DFT results

Crystal & Symmetry & Method & Result \\
\hline
KRe2O4F7 & No. 13 & r2SCAN+rVV10 & exfoliation energy 18.8 meV/Å²; exfoliation energy 36 meV/atom; layer ionisation energy 9.34 eV \\
BiI3-type VBr3 & - & r2SCAN+rVV10 & exfoliation energy 13.3 meV/Å²; exfoliation energy without the dispersion term 2.3 meV/Å² \\